| Formula | Space group | Theory | Resistivity times mean free path along worst axis [×10⁻¹⁶ Ω m²] | Spin polarisation of current [%] |
|---|---|---|---|---|
| Y2Cu2Sn | Immm | DFT-r2SCAN | 22.1 | -4 |
| Ba3Ga2NbO9 | P-3m1 | DFT-r2SCAN | 544 | -100 |